DFT results

RhPtAgAl3 (P4mm)
functional: PET-OMat-S (machine-learned potential)
conventional cell volume (6 atoms): 89.72 Å³

P-phase sodium metaniobate (Pbcm)
functional: r²SCAN
conventional cell volume (Z = 8): 473.6 Å³

CoPdNi3 (Cm)
functional: PBEsol
conventional cell volume (10 atoms): 113.4 Å³

Sc4Ir2Pt (R-3m)
functional: r²SCAN
conventional cell volume (hexagonal axes): 394.8 Å³
number of atoms in the cell: 21

BaPbTi2O6 (P4/mmm)
functional: PBEsol
conventional cell volume: 123.0 Å³
number of formula units Z: 1

CsAgF3 (I4/mcm)
functional: PET-MAD-S 1.6 (machine-learned potential)
remark: doubtful
conventional cell volume: 346.9 Å³
number of atoms in the cell: 20

Nd3AlTi3O12 (P1)
functional: r²SCAN
conventional cell volume (19 atoms): 224.6 Å³

Ni3Cu2 (R-3m)
functional: r²SCAN
conventional cell volume (hexagonal axes): 162.4 Å³
number of atoms in the cell: 15

NaSr7Ir4Nb4O24 (R3)
functional: r²SCAN
conventional cell volume (hexagonal axes): 1500 Å³
number of formula units Z: 3

wurtzite cuprous hydride
functional: r2SCAN+rVV10
conventional cell volume (Z = 2): 31.08 Å³
volume per atom: 7.770 Å³

KBaAs (P-62m)
functional: PET-OMat-S (machine-learned potential)
conventional cell volume: 323.1 Å³
number of atoms in the cell: 9

Mg2ZrTaN4 (P2/m)
functional: r²SCAN
conventional cell volume: 87.04 Å³
number of atoms in the cell: 8

FeTaNbO6 (Cm)
functional: r²SCAN
conventional cell volume: 222.4 Å³
number of formula units Z: 2

P4O6S (P2_1/c)
functional: r2SCAN+rVV10
conventional cell volume: 699.2 Å³
number of atoms in the cell: 44

Y3Si2 (Immm)
functional: r²SCAN
conventional cell volume: 240.3 Å³
number of formula units Z: 2
volume per atom: 24.03 Å³

tin(II) oxide (Cmcm)
functional: PBE
conventional cell volume (8 atoms): 159.1 Å³

Cs2ClBr (P4/mmm)
functional: PBEsol
conventional cell volume: 176.1 Å³
number of formula units Z: 1

Ag2Cu3 (R-3m)
functional: PBEsol
conventional cell volume (hexagonal axes, 15 atoms): 204.9 Å³
volume per atom: 13.66 Å³

InGa2AlAs4 (Pm)
functional: PBEsol
conventional cell volume: 192.6 Å³
number of formula units Z: 1

TaAgCu (P4/nmm)
functional: PBEsol
conventional cell volume (6 atoms): 92.29 Å³

SrYInSnO6 (R3)
functional: MACE-MPA-0 (machine-learned potential)
conventional cell volume (hexagonal axes, Z = 3): 440.0 Å³

CeThSn6 (P4/mmm)
functional: r²SCAN
conventional cell volume (8 atoms): 212.7 Å³

Ni3Te2 (P2_1/m)
functional: r2SCAN+rVV10
conventional cell volume (10 atoms): 169.8 Å³

Cd4HgSeTe4 (Imm2)
functional: PET-MAD-S 1.6 (machine-learned potential)
conventional cell volume: 680.0 Å³
number of atoms in the cell: 20
volume per atom: 34.00 Å³